Calculated properties

[r2SCAN+U] MnMgY2O6 [P21/c]: B/G ratio = 1.78, P-wave velocity VP = 7.65 km/s, shear wave velocity = 4.33 km/s, Debye-averaged speed of sound = 4.82 km/s, Debye temperature = 648 K, minimum lattice contribution to the thermal conductivity = 1.8 W m⁻¹ K⁻¹